Calculated properties

[PBEsol] trigonal Ag2CuAl3 (P3m1): volume of the unit cell = 91.98 Å³, number of atoms in the cell = 6, volume per atom = 15.33 Å³